First-principles data

* Mo1 Si3 in P2_1/m: r2SCAN meta-GGA V/N 15.0 Å³ per atom
* TiMnFe4 in F-43m: PBEsol+DMFT at 600 K with a fixed double counting proportion of states on the magnetic ions at the poorer edge of the DMFT band gap, defined as 0 if the gap is absent or set by a broad band 0.00 %, DMFT lasting moment m averaged over the Mn sites 3.55 μ_B
* La2BCl in R-3m: GGA-PBEsol lowest optical phonon frequency at Γ (imaginary shown as negative) 79.16 1/cm
* Ba4 O12 Sn3 Sr1 in Im-3m: r2SCAN meta-GGA Sn–O nearest-neighbor distance 1.95 Å, Sr–O nearest-neighbor distance 2.32 Å, Ba–O nearest-neighbor distance 3.02 Å